DFT results

Within DFT (r2SCAN), ZrAlGe (space group No. 63) is found to have a Fermi-level density of states of 0.43 per eV per atom.

Within DFT (r2SCAN), Ti3Rh2Au (space group P4/mmm) is found to have an intraband plasma frequency of 3.98 eV, a √⟨v_F²⟩ of 3.57 ×10⁵ m/s, a figure of merit ρ_0λ of 12.1 ×10⁻¹⁶ Ω m², a minimum plasma frequency of 3.39 eV, a ħω_p (max) of 4.25 eV and a ρλ product along the best axis of 11.1 ×10⁻¹⁶ Ω m².

Zr3Hf2TiGe2P (space group No. 38) was studied in LAK, where its density of states N(E) averaged over approximately E_F ± 0.4 eV equals 0.354 states/eV per atom.

La4N2S3 (space group C2/m) (at 300 K) was studied in r2SCAN+rVV10, where its median mean free path Λ of thermal energy carriers equals 47 nm, its median group velocity of heat-carrying phonons equals 2.3 km s⁻¹ and its median lifetime of the phonons responsible for heat conduction equals 19 ps.

Within DFT (r2SCAN), BaMg2GeSi (space group No. 107) is found to have an intensity reflection coefficient at 450 nm of 49 %, an intensity reflection coefficient at 550 nm of 47 %, an intensity reflection coefficient at 633 nm of 48 % and an intensity reflection coefficient at 650 nm of 48 %.

Within r2SCAN+rVV10, C12H16B2CaO6 (space group P-1) is found to have an elastic shear modulus of 7.5 GPa, an E of 19.7 GPa, a lateral contraction ratio ν of 0.31, a density ρ of 1.58 g/cm^3, a bulk modulus B of 16.2 GPa and an A_U of 2.8.

Within HSEsol, Nb5Mo (space group No. 65) (uniaxial [010] strain of -3.6%) (remark: doubtful: differences from other cells or methods may come from unequal k-meshes, smearings or other settings) is found to have a lowest zone-centre optic mode frequency (negative when imaginary) of 127.5 cm-1.

ZrTiZnIn (space group No. 99) was studied in DFT (r2SCAN), where its σ_abs/V for a small spherical nanoparticle in water at λ = 400–700 nm equals 16 μm²/μm³ and its σ_abs/V for a small spherical nanoparticle in water at λ = 700–1350 nm equals 5.9 μm²/μm³.